First-principles data

r2SCAN+rVV10 gives C7H7BrO2 (space group P21) a me*[010] of 2.9 m₀, an electron effective mass me* along the a direction of 6.1 m₀ and an electron effective mass perpendicular to the ab plane of 16 m₀. DFT (r2SCAN) predicts that the monoclinic calcium gallium niobium oxide Ca4GaNbO8(10-1) surface (space group P21/c, No. 14) (NbO2 termination above Ca, from the bulk band edges) has a surface ionization potential (IP) of 6.41 eV.